Calculated properties

| compound | symmetry | method | result |
|---|---|---|---|
| cubic Ta2Ru6B | Fm-3m | DFT (r2SCAN) | electronic density of states N(E_F) with SO coupling 0.63 per eV per atom; cohesive energy with SOC 6.80 eV atom⁻¹ |
| monoclinic Co4Ni4Ir | C2/m | DFT (r2SCAN) | electronic density of states N(E_F) with SO coupling 0.93 per eV per atom; cohesive energy with SOC 4.79 eV atom⁻¹ |
| orthorhombic Sr2Au3 | Cmcm | DFT (r2SCAN) | electronic density of states N(E_F) with SO coupling 0.40 per eV per atom |
| orthorhombic TaW | Imma | DFT (r2SCAN) | electronic density of states N(E_F) with SO coupling 0.68 per eV per atom; cohesive energy with SOC 7.66 eV atom⁻¹ |
| tetragonal Ba2PtAg3In4 | P-4m2 | DFT (r2SCAN) | electronic density of states N(E_F) with SO coupling 0.55 per eV per atom |
| tetragonal Hf2Ni3Zn | P4mm | DFT (r2SCAN) | electronic density of states N(E_F) with SO coupling 0.40 per eV per atom; cohesive energy with SOC 4.94 eV atom⁻¹ |
| La6FeSn2 | Fm-3m | DFT (r2SCAN) | electronic density of states N(E_F) with SO coupling 0.66 per eV per atom |
| monoclinic MnPd4Sb | C2/m | DFT (r2SCAN) | electronic density of states N(E_F) with SO coupling 0.38 per eV per atom |
| rhombohedral Eu6SbO12 | R-3 | DFT (r2SCAN) | electronic density of states N(E_F) with SO coupling 0.51 per eV per atom |
| trigonal Sr6Pd2Au | P-31m | DFT (r2SCAN) | electronic density of states N(E_F) with SO coupling 0.57 per eV per atom |
| L21 Cu2HfAl | - | DFT (r2SCAN) | electronic density of states N(E_F) with SO coupling 0.29 per eV per atom; cohesive energy with SOC 4.71 eV atom⁻¹ |
| PtAg2Au6 | C2/m | DFT (r2SCAN) | electronic density of states N(E_F) with SO coupling 0.31 per eV per atom |
| tetragonal Sc2IrGa | P4/mmm | DFT (r2SCAN) | electronic density of states N(E_F) with SO coupling 0.40 per eV per atom |
| trigonal ordered Mg0.2Hg0.8Te | P3m1 | r²SCAN+rVV10 | electronic density of states N(E_F) with SO coupling 0.00 per eV per atom |
| orthorhombic Au2BiSb | Pmmn | r²SCAN+rVV10 | electronic density of states N(E_F) with SO coupling 0.40 per eV per atom |
| orthorhombic CrRhIr2 | Ama2 | DFT (r2SCAN) | electronic density of states N(E_F) with SO coupling 0.87 per eV per atom; cohesive energy with SOC 5.57 eV atom⁻¹ |